Computed values

HSE06 + spin-orbit coupling run on interface of In0.125Al0.125Ga0.75As0.625P0.375 with In0.1875Al0.375Ga0.4375As on Al0.375Ga0.625As(001) finished: CBM of In0.1875Al0.375Ga0.4375As relative to In0.125Al0.125Ga0.75As0.625P0.375 = -0.0147 eV, VBM of In0.125Al0.125Ga0.75As0.625P0.375 relative to In0.1875Al0.375Ga0.4375As = -0.0651 eV, theoretical Eg(In0.125Al0.125Ga0.75As0.625P0.375) = 1.68 eV, theoretical Eg(In0.1875Al0.375Ga0.4375As) = 1.60 eV
r²SCAN run on Ti3IrO (Cmcm) finished: electronic density of states at the Fermi level N(EF) = 0.66 per eV per atom